DFT results

| Formula | Symmetry | Functional | Result | expt. |
|---|---|---|---|---|
| WMoS4 | Cmm2 | r²SCAN | index of refraction for a-polarized light 3.725; index of refraction for b-polarized light 2.305; refractive index for polarisation parallel to the c-axis 3.696 | - |
| Cu2B2Se3S | C2 | r²SCAN | refractive index with the optical electric field at polar angle 78° from the z-axis and azimuthal angle 180° from the x-axis 2.882; index of refraction for b-polarized light 2.959; refractive index with the optical electric field at polar angle 12° from the z-axis and azimuthal angle 0° from the x-axis 2.959 | - |
| NaBa4CuO10C2 | I-42m | r²SCAN | no 1.893; refractive index for polarisation parallel to the c-axis 1.825 | - |
| SnO (tin oxide) | Pmn21 | r²SCAN and r²SCAN+rVV10 | index of refraction for a-polarized light 2.728; index of refraction for b-polarized light 2.434; refractive index for polarisation parallel to the c-axis 2.371 | SnO (P4/nmm): refractive index 2.78 (at 589 nm) |
| GaAlSe3 (gallium aluminum selenide) | Cmc21 | r²SCAN and r²SCAN+rVV10 | index of refraction for a-polarized light 2.672; index of refraction for b-polarized light 2.347; refractive index for polarisation parallel to the c-axis 2.785 | - |
| Cu3NbTe3Se | R3m | r²SCAN | no 3.012; refractive index for polarisation parallel to the c-axis 2.908 | - |
| HgB4O7 | Pmn21 | r²SCAN | index of refraction for a-polarized light 1.982; index of refraction for b-polarized light 2.005; refractive index for polarisation parallel to the c-axis 1.996 | - |
| SnInO2F | P4mm | r²SCAN | no 2.146; refractive index for polarisation parallel to the c-axis 2.064 | - |
| InVO2(SeO3)2 | Pm | r²SCAN | refractive index with the optical electric field at polar angle 85° from the z-axis and azimuthal angle 0° from the x-axis 1.830; refractive index with the optical electric field at polar angle 5° from the z-axis and azimuthal angle 180° from the x-axis 1.937; index of refraction for b-polarized light 2.264 | - |
| SiP2S6 | R3 | r²SCAN and r²SCAN+rVV10 | no 2.742; refractive index for polarisation parallel to the c-axis 2.107 | - |
| 6H-CdI2 | P3m1 | r²SCAN and r²SCAN+rVV10 | no 2.257; refractive index for polarisation parallel to the c-axis 2.078 | CdI2 (phase not stated): refractive index 2.7 (at 600 nm) |
| CdZnTe2 (cadmium zinc telluride) | Cm | r²SCAN and r²SCAN+rVV10 | index of refraction for b-polarized light 2.770; refractive index with the optical electric field at polar angle 81° from the z-axis and azimuthal angle 0° from the x-axis 2.772; refractive index for polarisation parallel to the c-axis 2.788 | - |
| HfTiO4 | P21212 | r²SCAN | index of refraction for a-polarized light 2.394; index of refraction for b-polarized light 2.384; refractive index for polarisation parallel to the c-axis 2.269 | HfTiO4 (orthorhombic, Pbcn): refractive index 2.08 (film, at 550 nm, as deposited, XPS Hf:Ti 0.48:0.52), refractive index 2.2 (film, at 550 nm, annealed, XPS Hf:Ti 0.38:0.62) |
| stannite-type GaZn2CuSe4 | - | r²SCAN | no 2.781; refractive index for polarisation parallel to the c-axis 2.757 | - |
| BaCuPS4 | I-4 | r²SCAN | no 2.358; refractive index for polarisation parallel to the c-axis 2.165 | - |
| HfTiS6 (hafnium titanium sulfide) | Pm | r²SCAN and r²SCAN+rVV10 | refractive index for light polarized along z 2.415; index of refraction for a-polarized light 2.915; index of refraction for b-polarized light 3.177 | - |
| Sr2Cu2SeSF2 | P4mm | r²SCAN | no 2.374; refractive index for polarisation parallel to the c-axis 2.012 | - |
| Ta2Ru3Sn2 | R3m | r²SCAN | no 5.020; refractive index for polarisation parallel to the c-axis 4.864 | - |